Computed values

r2SCAN meta-GGA gives Ta2In2C in P-3m1 a formation enthalpy of -0.23 eV/atom. r2SCAN meta-GGA gives Au2AgIn in Pmmn an Au 5d PDOS at E_F (states/eV/Au atom) of 0.080, an Ag 4d PDOS at E_F (states/eV/Ag atom) of 0.053, an In 5s PDOS at E_F (states/eV/In atom) of 0.15 and an In 5p PDOS at E_F (states/eV/In atom) of 0.41. r2SCAN+U gives the (01-12) surface of BaCoO2 in P3121 (ending in O over O and Co, from the bulk band edges) a surface EA of 2.25 eV. r2SCAN+rVV10 gives PdCrTe6 in P-1 a mean Pd Bader volume of 18.7 Å³, a mean Cr Bader volume of 11.9 Å³ and a mean Te Bader volume of 30.8 Å³.